First-principles data

FeCrNa₆Si₂C₂O₁₄ in Pm, No. 6 by r2SCAN+rVV10 (remark: not the ground state) → net moment 8.00 μB/formula unit
ZrLiON in P4/mmm, No. 123 by r2SCAN → total magnetic moment 0.00 μB per formula unit
Cu₂PtCo₃ in Amm2, No. 38 by PBEsol (remark: another spin order may be lower) → magnetic moment 5.58 μB/formula unit
BaFe2O4 in Cmc21 by r2SCAN+U → net moment per formula unit 0.00 μB
Fe2O3 in P-31c by r2SCAN+U → magnetic moment 0.00 μB/formula unit
RuMnLa₂O₆ in P2₁/c, No. 14 by r2SCAN+U → M_tot per f.u. 3.0 Bohr magnetons
Ca₃BN₃ in P4/mmm, No. 123 by r2SCAN+rVV10 → total magnetic moment 0.00 μB per formula unit
Nb2CS MAX phase in P63/mmc by r2SCAN → magnetic moment per formula unit 0.00 μB